Simulation summary

Crystal & Space group & Case & Method & Remark & Result \\
\hline
cubic CuMn5Te8 & F-43m, #216 & - & r2SCAN+rVV10 & - & calculated band-gap energy (incl. SOC) 0.00 eV \\
orthorhombic AlCu4Y & Cmmm, #65 & - & r2SCAN & - & electron-phonon coupling strength 0.33; partial λ of the lowest three phonon branches relative to λ_tot 30 %; critical temperature for superconductivity 0.00 K; superconducting critical temperature T_c (anisotropic calculation) 0.00 K; Sommerfeld constant γ including the electron-phonon factor (1 + λ) 8.7 mJ/(K² mol of formula units); density of states at the Fermi level for both spins 0.46 per eV per atom \\
stannite CZGSe & I-42m, #121 & +0.75% (110) biaxial strain & PET-OMat-S (machine-learned potential) & - & strain-induced change in total energy 0.907 meV atom⁻¹; average in-plane stress (tensile positive) 0.845 GPa \\
Ba4Co & Fdd2 & - & MACE-MPA-0 (machine-learned potential) & - & bulk elastic modulus 12 GPa \\
trigonal Al2Ge2Y & P-3m1, #164 & - & r2SCAN & - & real part of the dielectric function at 633 nm 7.9; imaginary relative permittivity (2nk) at 633 nm 14 \\
cubic InMgPtRh & F-43m, #216 & - & r2SCAN & - & lightness (L*) 74; color coordinate a* 8; CIELAB b* 2; chroma C* 8 \\
orthorhombic HgO2Zn & Pna21, #33 & - & r2SCAN & - & m_e*[010] 0.18 m_0; electron effective mass along [001] 0.48 m_0; m_e* along a 0.50 m_0 \\
La4CoAu & C2/c & - & r2SCAN & - & La-5d N(E_F) per eV per La atom 1.03; La-4f N(E_F) per eV per La atom 0.099; Co-3d N(E_F) per eV per Co atom 0.32; Au-5d N(E_F) per eV per Au atom 0.085 \\
trigonal CoCu6Ni(11-20) slab & P3m1, #156 & 5.0 Å thin film & PBEsol & - & total magnetic moment per atom 0.26 μB per atom \\
rhombohedral LaCuO3 (11-20)/cubic TiN (100) junction & - & - & r2SCAN+rVV10 & - & work of interfacial separation 4.03 J/m2; shortest interfacial contact distance 1.74 Å; Φ(film) − Φ(substrate) 3.39 eV \\
B3 magnesium telluride & - & - & r2SCAN & - & shear modulus μ 14 GPa; E 37 GPa \\
NiPd2Au & R-3m & - & r2SCAN & - & lightness (L*) 84; color coordinate a* 0.00; CIELAB b* 1; chroma C* 1 \\
LaAg5S4 & C2/m & - & r2SCAN shifted to the HSE06 gap & - & refractive index n (λ → ∞) 2.74; electronic part of the relative permittivity (ε_el) 7.53; optical constant n at 589 nm 2.90; optical birefringence (λ → ∞) 0.114; double refraction for 589 nm light 0.091; lowest photon energy with direct absorption coefficient α_dir ≥ 1 μm⁻¹ 1.19 eV \\
tetragonal BRu2Sn2Sr & P4/mmm, #123 & - & r2SCAN & - & N(E_F) with SOC 0.33 per eV per atom \\
monoclinic RuTa5 & C2/m, #12 & - & r2SCAN & - & unscreened Drude ħω_p 5.96 eV; smallest principal Drude plasma energy ħω_p 5.06 eV; energy of the lowest-lying plasmon 22.64 eV; −ε′/ε″ (633 nm) 0.03; opaque-surface solar absorptance α_sol 36 %; luminous transmittance of a 10 nm thick film 16 % \\
monoclinic CoNb2Zr & P21/m, #11 & - & r2SCAN & - & volume-normalized absorption cross section of a small nanosphere in water (400–700 nm) 11 μm²/μm³; volume-normalized absorption cross section of a small nanosphere in water (700–1350 nm) 3.3 μm²/μm³ \\
hexagonal Ga3Ge4Pt4 & P63mc, #186 & - & r2SCAN & - & density ρ 11.00 g/cm^3; energy relative to competing phases 25 meV atom⁻¹; cohesive energy 4.70 eV per atom; electronic DOS g(E_F) 0.30 per eV per atom \\
rhombohedral C8H12FeK2N12 & R-3, #148 & - & r2SCAN+rVV10 & - & phonon cutoff frequency 3644 cm⁻¹; highest longitudinal-optic mode frequency at the Brillouin zone centre 3644 cm⁻¹; average phonon frequency 977 cm⁻¹; Debye temperature from the first moment of the phonon density of states 1874 K; maximum phonon gap 1220 cm⁻¹; zero-point energy 181.7 meV atom⁻¹ \\
VSeS & R-3m & - & rMS-RPBEl & doubtful: a missing or small moment may come from starting with too little spin, or none & near-Fermi-level density of states (DOS, window half-width ≈ 0.2 eV) 0.786 states/eV per atom \\
orthorhombic Nb2Pd3S8(0 1 0) slab & Pbam, #55 & S termination above Pd and S & r2SCAN & - & outward relaxation of surface S atoms relative to the slab center -0.01 Å \\
Pr2MgO4 & I4/mmm & - & r2SCAN & 4f levels left out & calculated band-gap energy 3.23 eV \\
orthorhombic CuMnSe4Sn & Imma, #74 & - & r2SCAN & - & average net Bader charge per Cu atom 0.49 e; average net Bader charge per Mn atom 1.19 e; average net Bader charge per Sn atom 1.35 e; average net Bader charge per Se atom -0.76 e \\
orthorhombic AlCaIr2Y & Imm2, #44 & - & r2SCAN & - & volume-normalized absorption cross section of a small nanosphere in water (400–700 nm) 16 μm²/μm³; volume-normalized absorption cross section of a small nanosphere in water (700–1350 nm) 6.2 μm²/μm³ \\
tetragonal Ag2PtZn5 & I4/mmm, #139 & - & r2SCAN & - & interband contribution to ε_2 at 0.5 eV 121; interband contribution to ε_2 at 0.75 eV 44; interband contribution to ε_2 at 1 eV 22; interband contribution to ε_2 at 1.25 eV 13; interband contribution to ε_2 at 1.5 eV 9.6; interband contribution to ε_2 at 2 eV 11 \\